Mg5ZnO6 [C2/m], hydrogen interstitial defect, Δμ at the growth limit of lowest defect ΔHf
functional: r2SCAN with HSE06 band edges
formation energy with Fermi level in mid gap: 2.16 eV

Y(BH4)3 [Fm-3c], lanthanum-for-yttrium substitution, reservoirs: phases into which the host would decompose
functional: r2SCAN with HSE06 band edges
remark: further charges may be stable
formation energy with Fermi level in mid gap: 0.68 eV

Cu2ZnSnSeS3 [P1], aluminum-for-zinc substitution, Δμ at the growth limit of lowest defect ΔHf
functional: r2SCAN with HSE06 band edges
formation energy with Fermi level in mid gap: 0.51 eV

chalcopyrite BeSnP2, hydrogen interstitial defect, Δμ at the growth limit of lowest defect ΔHf
functional: r2SCAN with HSE06 band edges
formation energy with Fermi level in mid gap: 1.75 eV

MgZnTeSe [R3m], fluorine-for-selenium substitution, Δμ at the growth limit of lowest defect ΔHf
functional: r2SCAN+rVV10 with HSE06 band edges
remark: further charges may be stable
formation energy with Fermi level in mid gap: 1.90 eV

CdZnTe2 [I-42d], Zn on Cd's site, in the growth that favours it most
functional: r2SCAN+rVV10 with HSE06 band edges
formation energy with Fermi level in mid gap: 0.06 eV

wurtzite MgTe [P63mc], tellurium vacancy defect, Δμ at the growth limit of lowest defect ΔHf
functional: r2SCAN+rVV10 with HSE06 band edges
remark: further charges may be stable
formation energy with Fermi level in mid gap: 1.98 eV

Zn3BeTe4 [I-42m], Te vacancy, in the growth that favours it most
functional: r2SCAN+rVV10 with HSE06 band edges
remark: further charges may be stable
formation energy with Fermi level in mid gap: 2.53 eV

ordered In0.5Al0.5N [Pna21], carbon-for-nitrogen substitution, 4a site at x = 0.1, y = 0.15, z = 0.41, in equilibrium with the competing phases the host would decompose into
functional: r2SCAN with HSE06 band edges
formation energy with Fermi level in mid gap: 3.92 eV

thortveitite-type Y2Si2O7, arsenic-for-silicon substitution, Δμ at the growth limit of lowest defect ΔHf
functional: r2SCAN with HSE06 band edges
formation energy with Fermi level in mid gap: 1.08 eV

CdSiAsP [I212121], oxygen-for-arsenic substitution, Δμ at the growth limit of lowest defect ΔHf
functional: r2SCAN with HSE06 band edges
formation energy with Fermi level in mid gap: 2.30 eV

Lu4Hf3O12 [P-1], interstitial Lu, in the growth that favours it most
functional: r2SCAN with HSE06 band edges
remark: further charges may be stable
formation energy with Fermi level in mid gap: 1.40 eV

orthorhombic Bi2Se3, bismuth vacancy defect, Wyckoff 4c, x = 0.01, y = 0.25, z = 0.17, in the chemical potential limit that most favors the defect
functional: r2SCAN+rVV10 with HSE06 band edges
formation energy with Fermi level in mid gap: 1.04 eV

ordered Mg0.5Cd0.5Se [R3m], selenium interstitial, Δμ at the growth limit of lowest defect ΔHf
functional: r2SCAN+rVV10 with HSE06 band edges
formation energy with Fermi level in mid gap: 1.46 eV

GaVO4 [C2/m], chlorine-for-oxygen substitution, 4i, frac. coords. 0.14 0 1.0, growth conditions minimizing the defect's E_form
functional: r2SCAN with HSE06 band edges
remark: further charges may be stable
formation energy with Fermi level in mid gap: 1.26 eV

half-Heusler TaCoSn, gallium-for-tin substitution, Δμ at the growth limit of lowest defect ΔHf
functional: r2SCAN with HSE06 band edges
formation energy with Fermi level in mid gap: 0.65 eV

ScInSe2 [R3m], scandium interstitial, Δμ at the growth limit of lowest defect ΔHf
functional: r2SCAN+rVV10 with HSE06 band edges
remark: further charges may be stable
formation energy with Fermi level in mid gap: 2.22 eV

anatase TiO2 [I41/amd], strontium-for-titanium substitution, Δμ at the growth limit of lowest defect ΔHf
functional: r2SCAN with HSE06 band edges
remark: further charges may be stable
formation energy with Fermi level in mid gap: 4.94 eV

Sr3SiO [Pnma], oxygen interstitial, Δμ at the growth limit of lowest defect ΔHf
functional: r2SCAN+rVV10 with HSE06 band edges
remark: further charges may be stable
formation energy with Fermi level in mid gap: 1.15 eV

GaAl2N3 [Cc], aluminum on the gallium site, Δμ at the growth limit of lowest defect ΔHf
functional: r2SCAN with HSE06 band edges
formation energy with Fermi level in mid gap: -0.01 eV

ZnGa2GeN4 [I-42m], aluminum-for-zinc substitution, reservoirs: phases into which the host would decompose
functional: r2SCAN with HSE06 band edges
formation energy with Fermi level in mid gap: -0.20 eV

BiPS4 [Ibca], Cl on S's site, site 16f at 0.1 0.11 0.5, in the growth that favours it most
functional: r2SCAN+rVV10 with HSE06 band edges
formation energy with Fermi level in mid gap: 0.17 eV

ZnIn2TeSe3 [P1], aluminum-for-zinc substitution, Δμ at the growth limit of lowest defect ΔHf
functional: r2SCAN+rVV10 with HSE06 band edges
formation energy with Fermi level in mid gap: 0.12 eV

Y4N2S3 [Pnnm], zirconium-for-yttrium substitution, Wyckoff site 4g, x = 0.21, y = 0.44, z = 0, growth conditions minimizing the defect's E_form
functional: r2SCAN with HSE06 band edges
remark: further charges may be stable
formation energy with Fermi level in mid gap: -0.03 eV